Ba₂MnSbO₆ in R3̄m was studied in PBE+U, where its magnetic moment per atom equals 0.00 μB/atom.